{"compound": "yttrium rhodium copper boride Y2Rh5CuB2", "space_group": "P4/mbm, tetragonal", "method": "r2SCAN", "field gradient Vzz (B) [×10²¹ V/m²]": 0.35, "field gradient's asymmetry (B)": 0.65, "quadrupole coupling size (B) [MHz]": 0.344, "highest NQR line (B) [MHz]": 0.184}
{"compound": "lanthanum copper zinc phosphide LaCuZnP2", "space_group": "P3m1, trigonal", "system": "(10-12) facet, terminated by P over Zn, from the bulk band edges", "method": "r2SCAN", "surface ionization energy [eV]": 4.1}
{"compound": "molybdenum(VI) oxide-II", "system": "Ag-for-Mo substitution (Ag_Mo), 1 out of 8", "method": "r2SCAN", "remark": "doubtful: it includes the strain energy of another functional's geometry", "substitution energy [eV]": 12.6}
{"compound": "strontium magnesium antimonide Sr2MgSb2", "space_group": "Cmc2_1, orthorhombic", "system": "conduction electrons", "method": "HSE06 + spin-orbit coupling", "Seebeck coefficient at 900 K (doping 1e+18 per cm³) [μV/K]": -523, "Seebeck coefficient at 900 K (doping 1e+19 per cm³) [μV/K]": -328, "Seebeck coefficient at 900 K (doping 1e+20 per cm³) [μV/K]": -152}
{"compound": "strontium lutetium oxide", "space_group": "Cmcm, orthorhombic", "system": "valence-band holes", "method": "r2SCAN + spin-orbit coupling", "Seebeck coefficient at 600 K (doping 1e+18 per cm³) [μV/K]": 745, "Seebeck coefficient at 600 K (doping 1e+19 per cm³) [μV/K]": 547, "Seebeck coefficient at 600 K (doping 1e+20 per cm³) [μV/K]": 350, "Seebeck coefficient at 600 K (doping 1e+21 per cm³) [μV/K]": 165}
{"compound": "potassium yttrium manganese sulfide KYMnS3", "space_group": "Cmcm, orthorhombic", "method": "r2SCAN+rVV10", "field gradient Vzz (K) [×10²¹ V/m²]": -0.21, "field gradient's asymmetry (K)": 0.69, "quadrupole coupling size (K) [MHz]": 0.305, "highest NQR line (K) [MHz]": 0.164, "field gradient Vzz (Y) [×10²¹ V/m²]": 4.84, "field gradient's asymmetry (Y)": 0.44}
{"compound": "PdAuPtSn2", "space_group": "P3m1", "method": "LDA", "remark": "without LO-TO splitting", "highest zone-center phonon [cm⁻¹]": 206}
{"compound": "ordered Si0.5Sn0.25Ge0.25", "space_group": "P-4m2, tetragonal", "system": "2/2 SL", "method": "MACE-MPA-0 (machine-learned potential)", "elastic Debye temperature [K]": 306.8}